DFT-r2SCAN gives orthorhombic ordered Sr0.25Ca0.75S (space group Cmmm) a computed band gap of 2.81 eV.

TASK predicts that monoclinic Si2HCl5 (space group P21/c) has a computed band gap of 6.24 eV.

DFT-HSE06 gives PbFe(BO3)2 (space group R-3) a computed band gap of 0.56 eV.

DFT-r2SCAN predicts that Na3SbS3 (space group P213) has a computed band gap of 2.78 eV.

DFT-HSE06 predicts that orthorhombic AgScSe2 (space group Ama2) has a computed band gap of 1.92 eV.

PBE+D3 gives BeSO4 (space group I-4) a computed band gap of 7.01 eV.

r2SCAN+rVV10 predicts that β-PbO2 (space group P42/mnm) (-0.75% uniaxial strain along [100]) (remark: doubtful: the cells may differ in a second way, such as a distortion that only some of them made, so their differences needn't come from the stated change) has a computed band gap of 0.19 eV. When unstrained PbO2 (β, P42/mnm) is measured, the optical gap is 1.7 eV.

TPSSh predicts that monoclinic Cu4Zn2SnGeSe8 (space group C2) (pressure: 1 GPa) has a computed band gap of 0.76 eV.

DFT-HSE06 predicts that rhombohedral BaSiH6 (space group R-3m) has a computed band gap of 3.02 eV.

DFT-HSE06 predicts that monoclinic PdSnS3 (space group C2/m) has a computed band gap of 1.97 eV.

DFT-HSE06 gives tetragonal Mn5Fe2Pt7 (space group P4/mmm) (remark: not the ground state) a computed band gap of 0.00 eV.

r2SCAN+rVV10 gives rhombohedral Rb4CaBr6 (space group R-3c) a computed band gap of 4.91 eV.

DD-r2SCANH with spin-orbit coupling gives MoS2 (space group P-6m2) a computed band gap of 1.76 eV.

GW (G0W0 from r2SCAN) gives cubic Cs2MnF6 (caesium hexafluoromanganate(IV)) (space group Fm-3m) a computed band gap of 7.05 eV.

DFT-HSE06 predicts that rhombohedral MgSn3Se4 (space group R-3m) has a computed band gap of 0.00 eV.

rMS-RPBEl predicts that cubic Ru4Al3Sn (space group Im-3m) has a computed band gap of 0.00 eV.